Calculated properties

At the r2SCAN level, Ga5AgS8 in F-43m shows a unit-cell volume (56 atoms) of 1079 Å³. At the r2SCAN+SOC level, ThSi2-type YSi2 in I41/amd shows a unit cell volume (12 atoms) of 230.2 Å³. According to r2SCAN+rVV10, MoCoB in Pnma has a unit cell volume (12 atoms) of 120.1 Å³. According to r2SCAN+U, MnVO4 in I-4m2 has a unit cell volume of 128.3 Å³ and a number of atoms in the cell of 12. At the r2SCAN level, Sr3Zn3Sb4 in I-43d shows a unit cell volume of 1071 Å³ and a number of atoms in the cell of 40. At the LDA level, SrCaMg4Sb4 in C2/m shows a cell volume of 553.8 Å³ and a number of atoms in the cell of 20. At the HSE06 level, Pb2CdSeO6 in Fm-3m shows a unit cell volume of 519.4 Å³, a number of atoms in the cell of 40 and a volume per atom of 12.98 Å³. At the r2SCAN level, Ti2AuZnSb3 in Cm shows a unit cell volume of 1143 Å³ and a number of atoms in the cell of 56. According to r2SCAN, Ti12Cd2TlSn in P-6m2 has a cell volume of 285.9 Å³ and a number of formula units Z of 1. At the PET-OMat-S (machine-learned potential) level, LiSbS3 in R3c shows a cell volume (hexagonal axes, Z = 6) of 622.1 Å³. At the r2SCAN+rVV10 level, Tl2MnO4 in C2/m shows a unit cell volume of 450.5 Å³, a number of atoms in the cell of 28 and a volume per atom of 16.09 Å³. At the HSE12 level, LaCuTe in P-6m2 shows a volume of the unit cell of 73.38 Å³ and a number of atoms in the cell of 3. According to rVV10, stannous telluride in Fmmm (remark: doubtful: it relaxed to a cell whose proportions differ from the given one's by over 8%) has a unit cell volume of 554.4 Å³ and a number of atoms in the cell of 16. At the WC level, tin(IV) oxide in P42/nmc shows a unit cell volume of 69.62 Å³ and a number of atoms in the cell of 6. At the PET-OMat-S (machine-learned potential) level, LaYSc2O6 in P-3m1 shows a unit cell volume (10 atoms) of 145.1 Å³. At the SevenNet-0 (machine-learned potential) level, Ti3Pt3GeSi2 in P-6 shows a volume of the conventional unit cell (9 atoms) of 139.5 Å³ and a volume per atom of 15.50 Å³. At the SevenNet-0 (machine-learned potential) level, cubic perovskite NdCoO3 in Pm-3m shows a unit cell volume of 55.02 Å³, a number of atoms in the cell of 5 and a volume per atom of 11.00 Å³. At the PBE level, Ba4CaZr5O15 in Cmmm shows a volume of the unit cell of 745.6 Å³ and a number of atoms in the cell of 50. According to r2SCAN, WPd7Pt4 in P-1 has a cell volume (Z = 1) of 180.2 Å³. At the HSE06 level, EuCdGeS4 in Ama2 shows a cell volume of 691.0 Å³ and a number of formula units Z of 4. At the LDA level, YGa2AlN4 in P2/m shows a unit-cell volume (Z = 1) of 82.20 Å³. According to BLYP, BaSrSn2Se6 in Imm2 has a unit cell volume of 653.5 Å³ and a number of formula units Z of 2. At the r2SCAN level, Al2SiTe in Pna21 shows a unit-cell volume (Z = 4) of 422.7 Å³. According to PET-OMat-S (machine-learned potential), MnAu9Ni2 in P4/mmm has a volume of the conventional unit cell of 198.2 Å³ and a number of atoms in the cell of 12.